Computed values

When NaSr2Zr5Zn14 (R3m) (temperature: 450, phases: crystal) is calculated with r²SCAN+rVV10, the volume of the crystal at 450 K from ab initio molecular dynamics is 20.63 A^3/atom.